crystal & symmetry & system & functional & remark & result \\
\hline
Fe13CoIr2 & P4/mmm & - & HSE03 & - & net magnetic moment μ 2.64 μB per atom \\
ZrGaSn2 & I4/mmm & - & MS1 & - & electronic density of states near the Fermi level (within about 0.2 eV) 0.649 states/eV per atom; average Fermi velocity 4.733 10⁵ m/s \\
P-4m2 AlInP$_{2}$(100) [zincblende (110)]/Fm-3m PbS(100) & - & - & r2SCAN+rVV10 & - & ideal work of separation (W$_{sep}$) 0.598 J m-2; shortest nearest-neighbour distance across the interface 2.14 Å; interface dipole 1.11 eV \\
trigonal ZrP$_{2}$O$_{6}$F$_{2}$ & #164 & - & r2SCAN+rVV10 & - & E$_{form}$ -2.98 eV/atom \\
orthorhombic Pb$_{2}$IrO$_{6}$ & #58 & neutral oxygen vacancy, μ_O at the O-rich limit & DFT (r2SCAN) & - & E$_{f}$ 2.48 eV \\
orthorhombic CsPSSe$_{2}$ & #71 & +1.6% strain along the [100] axis, no transverse cell relaxation & ωB97X & - & theoretical band gap 6.97 eV \\
trigonal CaSbAsO$_{6}$ & #163 & - & DFT (r2SCAN) & - & average on-site force constant of Ca 111 N/m; average on-site force constant of Sb 633 N/m; average on-site force constant of As 568 N/m; average on-site force constant of O 258 N/m \\
orthorhombic La$_{2}$MgIn & #47 & - & DFT (r2SCAN) & - & EFG V$_{zz}$ (La) -9.84 ×10²¹ V/m²; η$_{Q}$(La) 0.52; magnitude of the La quadrupole coupling constant 49.0 MHz; highest ν$_{NQR}$(La) 10.2 MHz; EFG V$_{zz}$ (Mg) 0.73 ×10²¹ V/m²; η$_{Q}$(Mg) 0.10 \\
monoclinic TeO$_{3}$ & #12 & electrons as charge carriers & HSE06 + SOC & - & S (600 K, doping 1e+18 cm⁻³) -485 μV/K; S (600 K, doping 1e+19 cm⁻³) -290 μV/K; S (600 K, doping 1e+20 cm⁻³) -119 μV/K \\
Na2ZnH4 & Pnma & - & DFT (r2SCAN) & - & atomic volume 12.3 A^3/atom \\
Cs3SbS3 & P213 & - & r2SCAN+rVV10 & - & phonon free energy F$_{ph}$(50 K) 20 meV atom⁻¹; phonon free energy F$_{ph}$(100 K) 10 meV atom⁻¹; phonon free energy F$_{ph}$(200 K) -22 meV atom⁻¹; phonon free energy F$_{ph}$(298 K) -65 meV atom⁻¹; phonon free energy F$_{ph}$(600 K) -243 meV atom⁻¹; phonon free energy F$_{ph}$(1000 K) -538 meV atom⁻¹ \\
P42/nmc ZrO2(101) on Pmn21 AgCu2PS4(010) & - & - & r2SCAN+rVV10 & - & ideal work of separation (W$_{sep}$) 0.62 J m-2; shortest nearest-neighbour distance across the interface 2.03 Å; interface dipole -0.26 eV \\
CdZnSn2As4 & I-4 & at 4.5 GPa & WC & - & atomic volume 24.8 A^3/atom \\
B20 CoGe & P213 & - & DFT (r2SCAN) & - & bare plasma frequency ω$_{pl}$ 1.22 eV; v$_{F}$,rms 1.68 ×10⁵ m/s; ρλ 57.5 ×10⁻¹⁶ Ω m² \\
tetragonal Co$_{8}$Pd & #139 & - & r2SCAN + SOC & - & magnetization due to electron spin 1.75 T \\
tetragonal PbMgSSe & #115 & - & AM05 & - & effective mass of electrons 0.48 m₀ \\
cubic Nb$_{12}$SnGe$_{3}$ & #202 & - & DFT (r2SCAN) & - & mass density 8.63 g/cm3; energy relative to the most stable decomposition products 39 meV atom⁻¹; cohesive energy per atom 6.06 eV/atom; electronic DOS g(E$_{F}$) 1.35 per eV per atom \\
trigonal PaNbVO$_{6}$ & #163 & - & r2SCAN+U shifted to the HSE06 gap & - & long-wavelength refractive index 2.52; optical permittivity ε$_{opt}$ 6.33; 589 nm refractive index 3.15; static electronic birefringence 0.190; birefringence at a wavelength of 589 nm 0.082; photon energy hν at the 1 per micron onset of direct absorption 2.11 eV \\
C9H9N3O6RbS2V & P-1 & - & r2SCAN+rVV10 & - & shear modulus μ 5.8 GPa; elastic modulus (E) 15.6 GPa; Poisson's ratio 0.35; mass density 2.10 g/cm3; inverse volume compressibility 16.4 GPa; elastic anisotropy (universal index) 2.9 \\
Pn-3m Cu$_{2}$O(110)/P-4m2 CdZnTe$_{2}$(001) [zincblende (100)] & - & - & r2SCAN+rVV10 & - & shortest nearest-neighbour distance across the interface 1.94 Å \\
monoclinic SrLi$_{2}$Y$_{3}$S$_{6}$ & #12 & - & DFT-LDA & doubtful: it includes the strain energy of another functional's geometry & E$_{form}$ -2.07 eV/atom \\
rhombohedral AlSn$_{4}$Sb$_{5}$ & #160 & - & r2SCAN+rVV10 & - & NN Al–Sb separation 2.62 Å; NN Sn–Sb separation 2.81 Å \\
cubic PtAg$_{3}$ & #221 & +3% strain along the [111] axis, no transverse cell relaxation & hybrid DFT (HSE06) & doubtful: differences from other cells or methods may come from unequal k-meshes, smearings or other settings & min. optical phonon freq. at Γ (imag. as negative) 99.41 cm⁻¹ \\
Zr2Sn3S3Se7 & Cm & neutral S vacancy (next to 1 Sn and 2 Zr), 30-atom cell, from the pure elements & HSE06+D3(BJ) & doubtful: it includes the strain energy of another functional's geometry & E$_{f}$ 2.77 eV \\